Formula  Symmetry  System  Functional  Bulk elastic modulus [GPa]
Y₃Ag₂Al₄  C2/m  -  r²SCAN  79
Mg₂NbPd₃  P4/mmm  -  MACE-MPA-0 (machine-learned potential)  118
CaIn₂P₂  P6₃/mmc  -  r²SCAN  60
La₄GeAsTe₂  P2/m  -  PET-MAD-S 1.6 (machine-learned potential)  52
Nb₃Te₂  I4/mmm  -  r²SCAN+rVV10  65
BaGaAl3  I4mm  -  r²SCAN  56
SrH2Cl4  Fdd2  -  r²SCAN+rVV10  10
Zn₂HgS₂Te  Cm  using the Cd₂HgS₂Te cell parameters  PET-MAD-S 1.6 (machine-learned potential)  26
CsSc₄FeOsTe₂  Pmm2  -  r²SCAN  39
Sc2ZrNi9  R-3m  -  r²SCAN  177
YPd₂B₂C  I4/mmm  -  r²SCAN  183
Zr₃Ru₂Zn  P4/mmm  -  r²SCAN  159
Chevrel-phase CuMo₃S₄  P1̄  -  r²SCAN  92
6H-perovskite NaBa₃Ir₂O₉  -  -  r²SCAN  91
Zr₃Ge₂Sb₄  Pmm2  -  r²SCAN  100
Zr₃O  R3̄c  -  r²SCAN  140